[r2SCAN meta-GGA] CsCdVO4 [P21]: formation energy = -2.2 eV/atom